Computed values

* Ag1 Au1 Sc1 Y1 (space group F-43m, cubic): PET-OMAD-S (machine-learned potential) lowest optical phonon at the zone centre (negative if imaginary) 54.36 cm⁻¹, mean linear thermal expansion coefficient at 300 K 15.98 10⁻⁶/K, mean Grüneisen parameter at 300 K 2.174, heat capacity at constant pressure at 300 K 100.20 J/(mol K), entropy at 298.15 K 186.32 J/(mol K)
* Fe3 V1 (space group Fmmm, orthorhombic): PBEsol+DMFT electronic heat capacity coefficient γ 72.92 mJ/(mol K²)
* Ag1 Ge1 Sc1 (space group P-62m, hexagonal): r2SCAN isochoric heat capacity (50 K) 22.5 J/(mol K), isochoric heat capacity (100 K) 49.8 J/(mol K), isochoric heat capacity (200 K) 66.9 J/(mol K), isochoric heat capacity (298 K) 71.1 J/(mol K), isochoric heat capacity (600 K) 73.8 J/(mol K), isochoric heat capacity (1000 K) 74.4 J/(mol K)
* Ca1 Co1 P2 Rh1 (space group I-4m2, tetragonal), -0.75% biaxial strain in the (100) plane: PBEsol+DMFT electronic heat capacity coefficient γ 9.510 mJ/(mol K²)
* LiRuIn2 (space group Fm-3m): r2SCAN+rVV10, harmonic, at constant volume harmonic heat capacity at 298 K by r2SCAN 92.4 J/(mol K)
* TiNbPd6 (space group P4/mmm): r2SCAN energy above hull 73 meV/atom, cohesive energy 4.94 eV/atom, states at Fermi level 0.79 per eV per atom, unenhanced Sommerfeld coefficient 14.88 mJ/(mol K²), density 10.72 g/cm³
* tetragonal Y2Ge2O7: r2SCAN vibrational entropy (50 K) 11 J/(mol K), vibrational entropy (100 K) 51 J/(mol K), vibrational entropy (200 K) 138 J/(mol K), vibrational entropy (298 K) 211 J/(mol K), vibrational entropy (600 K) 373 J/(mol K), vibrational entropy (1000 K) 505 J/(mol K)
* Br4 Ca1 Pu1 (space group C2/m, monoclinic): r2SCAN+rVV10 energy above hull 35 meV/atom, cohesive energy 4.00 eV/atom, states at Fermi level 0.07 per eV per atom, unenhanced Sommerfeld coefficient 0.96 mJ/(mol K²), density 5.05 g/cm³, formation energy with spin-orbit coupling -1.963 eV/atom